Computed values

| Formula | Symmetry | Theory | Remark | Static εr |
|---|---|---|---|---|
| B2Al2P3As | P3m1 | DFT-r2SCAN | - | 10.0 |
| Ca2Nb3O8 | C2/m, no. 12 | PBEsol+U | - | 19.0 |
| beta-calcium pentafluoroaluminate | - | DFT-r2SCAN | - | 6.0 |
| HgC10N2H8Br2 | Cmmm | r²SCAN and r²SCAN+rVV10 | has imaginary modes | 6.5 |
| K2HgTe2 | I4/mmm, no. 139 | DFT-PBEsol | - | 6.8 |
| YGe2NbO8 | I-4, no. 82 | DFT-PBEsol | - | 24.5 |
| SrMg2F6 | P-31m | DFT-PBEsol | - | 6.2 |
| AcScWO6 | P312, no. 149 | r²SCAN+D3(BJ) | - | 22.6 |
| LaBiO2Te | I4mm, no. 107 | DFT-r2SCAN | - | 89.4 |
| alpha-zinc orthovanadate | - | DFT-r2SCAN | - | 13.1 |
| RbLiMoO4 (rubidium lithium molybdate) | P63, no. 173 | DFT-PBEsol | - | 7.5 |
| MgNb2O4 | Pbcm, no. 57 | DFT-r2SCAN | has imaginary modes | 13.1 |